Calculated properties

LDA run on zinc-blende HgSe finished: volume of the conventional unit cell = 225.4 Å³, number of atoms in the cell = 8
PBEsol run on Ta₂BaO₆ in #123 finished: unit cell volume (Z = 1) = 125.8 Å³
PET-OMAD-S (machine-learned potential) run on Ca3Al2Ge4 in C2/m finished: volume of the unit cell = 388.6 Å³, number of formula units Z = 2, volume per atom = 21.59 Å³
PBE run on Ba5Te4S in R-3m finished: unit cell volume (hexagonal axes) = 1251 Å³, number of atoms in the cell = 30
PBEsol run on ZnGaAlO4 in Imma finished: volume of the unit cell = 278.0 Å³, number of atoms in the cell = 28, volume per atom = 9.930 Å³
PET-OMat-S (machine-learned potential) run on Ru₂ZrN in #129 finished: unit-cell volume = 107.0 Å³, number of atoms in the cell = 8, volume per atom = 13.38 Å³
PBE run on AlFe₃B in #221 finished: cell volume (Z = 1) = 55.65 Å³
r2SCAN+D4 run on Cu₂Te in #164 finished: cell volume V = 52.41 Å³, number of atoms in the cell = 3, volume per atom = 17.47 Å³
r²SCAN run on Pt₂Ni₃Co in #10 finished: unit-cell volume (Z = 1) = 74.64 Å³
LDA run on RuNb₃ in #225 finished: unit-cell volume (Z = 4) = 254.9 Å³
r2SCAN+rVV10 run on SnSrK₂Te₄ in #121 finished: conventional cell volume (16 atoms) = 574.4 Å³
PW91 run on IrRu₂Nb in #225 finished: cell volume = 243.2 Å³, number of formula units Z = 4, volume per atom = 15.20 Å³